Calculated properties

Nb2TiSrO8 (C2/m, No. 12) / r2SCAN / lowest optical phonon at the zone centre (negative if imaginary): 57.12 cm⁻¹
ordered Si0.4375Ge0.5625 (P3m1, No. 156), +0.8% uniaxial strain along [0001] / PBEsol / lowest optical phonon at the zone centre (negative if imaginary): 36.70 cm⁻¹
ScBa2O3F (P4/nmm, No. 129) / r2SCAN / lowest optical phonon at the zone centre (negative if imaginary): 45.17 cm⁻¹ / mean electronic relative permittivity: 3.620 / long-wavelength refractive index (mean over directions): 1.903 / birefringence (extraordinary less ordinary index): -0.050
AlMgPt6 (Fm-3m, No. 225) / HSE06 / lowest optical phonon at the zone centre (negative if imaginary): 43.58 cm⁻¹